{"formula": "AlMgKH₆", "sg": "P312, #149", "xc": "r2SCAN", "magnitude of the Mg quadrupole coupling constant [MHz]": 2.55, "position of the highest-frequency peak in the magnesium NQR spectrum [MHz]": 0.764, "electric field gradient Vzz at Al [×10²¹ V/m²]": 0.131, "asymmetry parameter η of the Al EFG tensor": 0.00, "magnitude of the Al quadrupole coupling constant [MHz]": 0.465, "position of the highest-frequency peak in the aluminum NQR spectrum [MHz]": 0.140}
{"formula": "ThGdTe₆", "sg": "Amm2, #38", "xc": "HSE06", "theoretical electronic band gap [eV]": 0.00}
{"formula": "NiTiAs", "sg": "Pnma, #62", "xc": "r2SCAN", "shear modulus μ [GPa]": 72.1, "E-modulus [GPa]": 190, "Poisson's ratio": 0.32, "mass per unit volume [g cm⁻³]": 7.38, "hydrostatic bulk modulus [GPa]": 177, "universal anisotropy index (5G_V/GR + KV/KR − 6)": 0.19}
{"formula": "InZnCu₂Se₄", "sg": "I4̄2m, #121", "xc": "r2SCAN", "electric field gradient Vzz at Se [×10²¹ V/m²]": 10.5, "asymmetry parameter η of the Se EFG tensor": 0.42}
{"formula": "AgHf₂ScN", "sg": "P4/mmm, #123", "xc": "r2SCAN", "worst-axis resistivity scaling figure of merit ρ0 × λ [×10⁻¹⁶ Ω m²]": 27.8}
{"formula": "NbRh", "sg": "P2/m", "xc": "r2SCAN", "occupation n_4d per Nb atom": 4.1, "band center ε_4d − EF of occupied Nb states [eV]": -2.45, "occupation n_4d per Rh atom": 8.2, "band center ε_4d − EF of occupied Rh states [eV]": -3.03}
{"formula": "amorphous Nb87Si13 oxide", "xc": "r2SCAN+rVV10", "remark": "a learned potential made the glass; the cells have voids", "speed of sound (longitudinal) [km/s]": 4.30, "shear wave velocity [km/s]": 2.46}
{"formula": "ZnAgLaF₆", "sg": "P4₂nm, #102", "xc": "r2SCAN", "occupation n_4d per Ag atom": 9.9, "barycentre of the filled part of the Ag 4d band referenced to the valence band edge Ev [eV]": -0.80, "occupation n_5d per La atom": 0.9, "barycentre of the filled part of the La 5d band referenced to the valence band edge Ev [eV]": -4.33, "occupation n_4f per La atom": 0.2, "barycentre of the filled part of the La 4f band referenced to the valence band edge Ev [eV]": -3.51}
{"formula": "FeLi₃Cs₂O₄", "sg": "Ibam, #72", "xc": "r2SCAN+U", "distance to the convex hull [meV/atom]": 0.0, "mass per unit volume [g cm⁻³]": 4.50}
{"formula": "amorphous Nb₂O₅", "case": "Bi_Nb center, site-averaged, EF at the VBM, relative to rhombohedral Bi and bcc Nb", "xc": "r2SCAN", "remark": "the same calculation in HSE06 failed its lab check; a learned potential made the glass", "E_f (q = +1) [eV]": 6.43, "E_f (q = 0) [eV]": 7.35, "E_f (q = -1) [eV]": 9.15, "E_f (q = -2) [eV]": 9.75, "E_f (q = -3) [eV]": 12.98}
{"formula": "C₄H₅LiO₆", "sg": "P2₁, #4", "case": "conduction electrons", "xc": "r2SCAN+SOC", "remark": "The electrons are so heavy that they may hop rather than move in bands, which the calculation assumes", "S at carrier concentration 1e+18 cm⁻³ and T = 900 K [uV/K]": -825, "S at carrier concentration 1e+19 cm⁻³ and T = 900 K [uV/K]": -626, "S at carrier concentration 1e+20 cm⁻³ and T = 900 K [uV/K]": -427, "S at carrier concentration 1e+21 cm⁻³ and T = 900 K [uV/K]": -224}
{"formula": "Ga₃InSb₃As", "sg": "R3m, #160", "xc": "HSE06", "remark": "doubtful: it includes the strain energy of another functional's geometry", "formation energy [eV/atom]": -0.28}
{"formula": "Ag5Zn2Sn", "sg": "I4/mmm", "xc": "r2SCAN", "silver 4d density of states at the Fermi energy per eV per silver atom": 0.043, "zinc 3d density of states at the Fermi energy per eV per zinc atom": 0.004, "tin 5s density of states at the Fermi energy per eV per tin atom": 0.10, "tin 5p density of states at the Fermi energy per eV per tin atom": 0.45}
{"formula": "I-42d AgInSe2(110) on Fm-3m RbH(110)", "xc": "r2SCAN+rVV10", "work of separation per unit area [J m⁻²]": 1.01, "shortest interatomic distance across the interface [Å]": 1.77, "potential step due to the interface dipole [eV]": 3.28}
{"formula": "langasite-type Zn₃La₃Ge₂SbO₁₄", "xc": "r2SCAN", "incompressibility [GPa]": 118}
{"formula": "AsS₂", "sg": "P2₁, #4", "xc": "r2SCAN and r2SCAN+rVV10", "nb": 2.587, "refractive index with the optical electric field at polar angle 89° from the z-axis and azimuthal angle 180° from the x-axis": 2.732, "refractive index with the optical electric field at polar angle 1° from the z-axis and azimuthal angle 0° from the x-axis": 2.842}
{"formula": "AlCu₅Pt₆", "sg": "Cmmm, #65", "xc": "r2SCAN", "electric field gradient Vzz at Al [×10²¹ V/m²]": -1.01, "asymmetry parameter η of the Al EFG tensor": 0.74, "magnitude of the Al quadrupole coupling constant [MHz]": 3.57, "position of the highest-frequency peak in the aluminum NQR spectrum [MHz]": 0.987}
{"formula": "Cu₃PtRh₂", "sg": "Amm2, #38", "case": "+6.75% shear, axes [100] and [010]", "xc": "PET-MAD-S 1.6 (machine-learned potential)", "remark": "without LO-TO splitting", "highest Γ-point phonon frequency [1/cm]": 253}
{"formula": "Cs₂ThN₆O₁₈", "sg": "P2₁/c, #14", "xc": "HSE06", "theoretical Eg (direct) [eV]": 5.81, "theoretical band-gap energy (incl. SOC) [eV]": 5.80, "theoretical smallest same-k valence-to-conduction gap with SOC [eV]": 5.80}
{"formula": "orthorhombic VInO₄", "case": "F_O center, crystallographic site 8f, atomic coordinates (0, 0.25, 0.05)", "xc": "r2SCAN with HSE06 band edges", "remark": "further charges may be stable", "number of unpaired electrons in the +1 charge state": 0.00, "number of unpaired electrons in the 0 charge state": 1}
{"formula": "InGa5P5Sb", "sg": "P3m1", "case": "+1.2% biaxial strain in the (0001) plane", "xc": "PBEsol", "lowest zone-centre optic mode frequency (negative when imaginary) [1/cm]": 35.47}
{"formula": "PbLiCl₃", "sg": "R3c, #161", "xc": "r2SCAN", "formation energy [eV/atom]": -1.64}
{"formula": "NbWAl6", "sg": "C2/m", "case": "neutral Al vacancy (next to 8 Al, 3 Nb and 1 W), 24-atom cell, from the pure elements", "xc": "MACE-MPA-0 (machine-learned potential)", "defect formation enthalpy ΔHf [eV]": 1.92}
{"formula": "GeF₂", "sg": "Pnma, #62", "xc": "r2SCAN+rVV10", "m*_DOS (electrons) [m_e]": 1.7, "300 K effective density of conduction-band states NC [per cm³]": 5.3e+19, "CB1–CB2 separation [eV]": 0.32, "valence-band hole effective mass [m_e]": 4.9, "mdh* [m_e]": 8.8, "Nv at 300 K [per cm³]": 6.6e+20}